Task: estimate the r²SCAN + SOC result for conduction electrons in orthorhombic PdSe₂ (remark: The undoped crystal's own electrons and holes change the coefficient by 10 μV/K or more up to 10²⁰ per cm³ at 300 K, up to 10²⁰ at 600 K and up to 10²⁰ at 900 K, and the second set's often at heavier doping and lower temperature too. Those values hang on the overlap, and on giving electrons and holes the same relaxation time. r2SCAN can close a real gap. HSE06 gives these bands a gap of 0.57 eV).
Answer: thermopower S with 1e+18 carriers/cm³ at 900 K -26 μV/K, thermopower S with 1e+19 carriers/cm³ at 900 K -31 μV/K, thermopower S with 1e+20 carriers/cm³ at 900 K -74 μV/K and thermopower S with 1e+21 carriers/cm³ at 900 K -114 μV/K

Task: estimate the HSE06 hybrid DFT result for C22H28MgN2O10 (P-1).
Answer: computed energy gap 3.6 eV

Q: What does r2SCAN meta-GGA give for C hopping between interstitial positions in wurtzite AlN (2- charge state) (remark: In r2SCAN a form with the displaced host atom further from the guest, or the host further rearranged, lies up to 0.1 eV below the lowest compact form)?
A: The E_mig for 3D diffusion is 1.75 eV.

Q: What does r²SCAN shifted to the HSE06 gap give for ordered Rb₀.₅Li₀.₅LuO₂ (Cmcm, No. 63)?
A: The direct absorption onset at α = 1 μm⁻¹ is 5.69 eV, the computed energy difference ΔE (absorption onset minus band gap) is 0.41 eV, the direct absorption onset at α = 10 μm⁻¹ is 6.11 eV, the direct optical absorption coefficient α at λ = 589 nm is 0.00 per μm and the ideal PCE at 0.5 μm absorber thickness (direct transitions only) is 0.0 %.

Q: What does r2SCAN meta-GGA give for YInP₂O₈ (I4̄m2, No. 119)?
A: The mean force-constant self-term for Y is 293 N/m, the mean force-constant self-term for In is 193 N/m, the mean force-constant self-term for P is 987 N/m and the mean force-constant self-term for O is 338 N/m.

Task: estimate the MS0 result for NaAlS2 (I-42d).
Answer: E_form -1.4 eV/atom

Q: What does r²SCAN+rVV10 give for YSi₂(001) (I4₁/amd) on TiAl₃(001) (I4/mmm)?
A: The work of separation per unit area is 3.97 J/m2, the closest atomic contact across the interface is 2.54 Å and the contact potential difference Φ(YSi₂) − Φ(TiAl₃) is 0.22 eV.

Q: What does HSE06 hybrid DFT give for VAl₂ZnO₆ (C2/c, No. 15)?
A: The computed energy gap is 2.9 eV.